First-principles data

When K₂CdCl₄ in C2/m is calculated with r2SCAN, the unit-cell volume (Z = 2) is 381.5 Å³.
When B2 TaRu in Pm-3m is calculated with PBEsol, the unit cell volume (2 atoms) is 30.96 Å³.